formula & space group & method & total magnetic moment [μB/formula unit] \\
\hline
orthorhombic Fe2CoSn3 & Cmmm, no. 65 & HSE06 & 7.56 \\
hexagonal Zr2VAl3 & P63/mmc, no. 194 & PBEsol & 1.77 \\